First-principles data

With r2SCAN with HSE06 band edges, we obtain for a Tm atom occupying a Zn lattice site (Tm_Zn) in ordered Mg0.75Zn0.25S in P-43m, no. 215 (remark: further charges may be stable) a zero-phonon line (ZPL) for hole capture at q = 0 of 3.61 eV, a relaxation energy for hole capture in charge state 0 of 0.94 eV, an average vibrational quantum for hole capture by a center of charge 0 of 31 meV, a HR factor S, lower limit (h⁺ capture, charge state 0) of 30.2, a crossing-point barrier for nonradiative multiphonon hole capture by the center in charge state 0 of 1.89 eV and a peak emission energy E_em for hole capture at charge 0 (if radiative) of 2.67 eV. Calculations on an Al antisite on the Si site (Al_Si) in Al4SiO8 in C2/m, no. 12 with r2SCAN with HSE06 band edges (remark: further charges may be stable) yield a ZPL (e⁻ capture at q = 0) of 5.04 eV, a reorganization energy for electron capture by the q = 0 defect of 1.33 eV, a mean energy of the phonons coupled to electron capture by a center of charge 0 of 83 meV, a Huang–Rhys factor (lower bound) for electron capture in the 0 charge state of 16.1, a configuration-coordinate crossing-point barrier for electron capture by the 0 charge state of 2.57 eV and a PL peak position for radiative electron capture by the 0 charge state of 3.71 eV. With HSE06, we obtain for a C vacancy defect (Vac_C) in 6H-SiC (on the 2b lattice site, (x, y, z) = (1/3, 2/3, 0.04)) (remark: further charges may be stable) a zero-phonon line (ZPL) for hole capture at q = +1 of 1.71 eV, a relaxation energy for hole capture in charge state +1 of 0.61 eV, an average vibrational quantum for hole capture by a center of charge +1 of 64 meV, a HR factor S, lower limit (h⁺ capture, charge state +1) of 9.5, a crossing-point barrier for nonradiative multiphonon hole capture by the center in charge state +1 of 0.50 eV and a peak emission energy E_em for hole capture at charge +1 (if radiative) of 1.10 eV. Calculations on a Sr atom occupying a Ga lattice site (Sr_Ga) in GaN with DD-RSH-CAM yield a ZPL (e⁻ capture at q = 0) of 2.15 eV, a reorganization energy for electron capture by the q = 0 defect of 0.71 eV, a mean energy of the phonons coupled to electron capture by a center of charge 0 of 53 meV, a Huang–Rhys factor (lower bound) for electron capture in the 0 charge state of 13.2, a configuration-coordinate crossing-point barrier for electron capture by the 0 charge state of 0.74 eV and a PL peak position for radiative electron capture by the 0 charge state of 1.44 eV. With r2SCAN with HSE06 band edges, we obtain for P vacancy in Be2Ge2As3P in C2 (remark: further charges may be stable) a zero-phonon line (ZPL) for hole capture at q = -1 of 0.69 eV, a relaxation energy for hole capture in charge state -1 of 0.18 eV, an average vibrational quantum for hole capture by a center of charge -1 of 26 meV, a HR factor S, lower limit (h⁺ capture, charge state -1) of 7.0, a crossing-point barrier for nonradiative multiphonon hole capture by the center in charge state -1 of 0.35 eV and a peak emission energy E_em for hole capture at charge -1 (if radiative) of 0.51 eV.